HSE06 hybrid DFT run on wurtzite gallium nitride (space group P63mc, #186), phosphorus substitutional on nitrogen adjacent to a beryllium substitutional on gallium (P_N–Be_Ga) (remark: Be_Ga–P_N can rearrange into a lower defect) finished: ε(0/+) − Ev = 0.81 eV, Ec − ε(0/+) = 2.39 eV, ε(-/0) − Ev = 1.14 eV, Ec − ε(-/0) = 2.06 eV
r2SCAN+rVV10 run on AlZrOx glass (Al:Zr = 73:27) (remark: a learned potential made the glass) finished: mass density (ρ) = 3.98 g cm⁻³
r2SCAN+rVV10 run on C8H11N3O4 (space group P21, #4) finished: hole effective mass along b = 14 m_e, hole mass along an axis tilted 11° from [101] = 26 m_e, hole mass along an axis tilted 2° from [10−1] = 45 m_e
HSE06 hybrid DFT run on LaAlO glass (atomic ratio La:Al:O = 20:20:60), titanium substitutional on lanthanum (Ti_La), mean value for the sites sampled (remark: this method failed its lab check; a learned potential made the glass) finished: effective Hubbard correlation energy U of the defect in the 0 charge state = 1.14 eV
r2SCAN meta-GGA run on Ag2Ga3Mg2 (space group C2/m, #12) finished: resistivity–mean free path product along the worst axis = 14.7 ×10⁻¹⁶ Ω m²
r2SCAN meta-GGA run on CrCuO6Te (space group P42nm, #102) finished: average phonon frequency = 386 1/cm, ΘD from the first moment of the phonon DOS = 741 K, widest gap in the phonon density of states = 31 1/cm, zero-point vibrational energy (ZPVE) = 71.9 meV per atom, mass-specific isochoric heat capacity at 298 K = 0.490 J/g·K
r2SCAN meta-GGA run on AsCu2SbSr (space group P4/nmm, #129), tin substitutional on antimony (Sn_Sb), 1 in every 8 substituted finished: average DOS within approximately ±0.4 eV of the Fermi level = 0.341 states/eV per atom
r2SCAN meta-GGA run on AgCaGa (space group C2/m, #12) finished: resistivity–mean free path product along the worst axis = 29.3 ×10⁻¹⁶ Ω m²
PET-OMat-S (machine-learned potential) run on CoMo2Ta3 (space group P4/mmm, #123) finished: C44 = 47.80 GPa, VRH Poisson's ratio = 0.361, polycrystalline longitudinal elastic wave velocity vl = 4.700 km/s, shear sound speed (polycrystalline) = 2.189 km/s, Debye temperature (elastic) = 290.7 K
r2SCAN meta-GGA run on Y2TiNi4Ge3 (space group P-4m2) finished: magnetic polarization J = 0.13 T, spin polarisation at the Fermi level = -4 %
r2SCAN meta-GGA run on Ag2Mg10Y (space group Fmmm, #69), (010) face, outermost layer 2 Mg, subsurface 2 Mg and 2 Ag and, on the other side, outermost layer YMg2, subsurface 2 Mg finished: γ_avg = 0.96 J m-2, mean direction-averaged surface stress (tensile positive) = 0.6 N/m
r2SCAN meta-GGA run on AsFeNTh (space group P4/nmm, #129) finished: volume = 18.1 Å³/atom
HSE06 hybrid DFT run on Sb3ScY2 (space group C2/m, #12) finished: calculated band-gap energy (incl. SOC) = 0.00 eV
HISS run on AgCu4Ni (space group P-3m1, #164), (10-10) face, 9.0 Å thick layer (remark: doubtful) finished: work function φ = 4.28 eV
r2SCAN+rVV10 run on AgAtIn2Te3 (space group Cm, #8) finished: E_form = -0.36 eV per atom
r2SCAN meta-GGA run on 6H-Ba3O9Ru2Y, (0001) face, outermost layer half a layer of Y, subsurface 3 O, from the bulk band edges finished: surface electron affinity (EA) = 1.50 eV
DFT (PBEsol) run on NbSb2Si2Zr (space group P4mm, #99) (remark: without LO-TO splitting) finished: highest Γ-point phonon frequency = 338 1/cm
r2SCAN with HSE06 band edges run on potassium disilicate (space group Cc, #9), nitrogen substitutional on oxygen (N_O), 4a site, fractional coordinates 0.18, 0.17, 0.32, growth limit where the defect forms most readily (remark: further charges may be stable) finished: E_form at the VBM (q = 0) = 2.18 eV, E_form at the VBM (q = -1) = 4.62 eV
PET-OMat-S+D3(BJ) (machine-learned potential) run on B1 calcium oxide, ε_biax = +2% in the (110) plane finished: lowest zone-center optical phonon frequency (negative if imaginary) = 230.0 1/cm
r2SCAN+rVV10 run on C2N2NiS2 (space group P-1, #2) finished: net magnetization = 0.00 μB/atom
r2SCAN meta-GGA run on Ga2SnV9 (space group Pmmm, #47) finished: E_form = -0.19 eV per atom
DFT (PBEsol) run on BiSbZr2 (space group R3m, #160), uniaxial strain ε = -0.75% along [0001] finished: average DOS within approximately ±0.2 eV of the Fermi level = 0.294 states/eV per atom, mean carrier speed at the Fermi energy = 3.040 10⁵ m/s, elastic strain energy = 0.269 meV per atom, uniaxial stress σ (positive in tension) = -0.469 GPa
r2SCAN meta-GGA run on H6Na2RbRh (space group P-3m1, #164) finished: average volume of rubidium atoms by Bader partitioning = 29.6 Å3, average volume of sodium atoms by Bader partitioning = 10.0 Å3, average volume of rhodium atoms by Bader partitioning = 18.7 Å3, average volume of hydrogen atoms by Bader partitioning = 12.0 Å3
HSE06 hybrid DFT run on CuP2S6V (space group P1, #1) finished: calculated minimum direct band gap = 2.02 eV